compound, symmetry, functional, "absorption cross section per particle volume (C_abs/V) for a small sphere immersed in water, 400 to 700 nm [μm²/μm³]", "absorption cross section per particle volume (C_abs/V) for a small sphere immersed in water, 700 to 1350 nm [μm²/μm³]"
La2Ni4GaGe3, P-4m2, DFT-r2SCAN, 21, 7.3
La3CuAg2, Cmmm, DFT-r2SCAN, 25, 7.3
Sc4Rh2Pd3 intermetallic, P-3m1, DFT-r2SCAN, 20, 5.8
calcium rhodium antimonide (CaRh4Sb2), P42/mnm, DFT-r2SCAN, 18, 4.2
Mg7In2Al2 intermetallic, C2/m, DFT-r2SCAN, 5.4, 1.4
Au4Sn2Bi3 intermetallic, C2/m, r2SCAN+rVV10, 7.7, 1.8
Ca3AuGa2 intermetallic, Cmmm, DFT-r2SCAN, 33, 4.5
SrYGa3 intermetallic, Cmcm, DFT-r2SCAN, 18, 6.6
zirconium gallium phosphide (Zr6GaP2), P-62m, DFT-r2SCAN, 15, 3.2
Sc2HfSi2, P4/mbm, DFT-r2SCAN, 16, 8.0
Mg4Pt2In3 intermetallic, C2/m, DFT-r2SCAN, 16, 3.9
scandium gallium oxide (Sc3GaO), C2/m, DFT-r2SCAN, 20, 6.3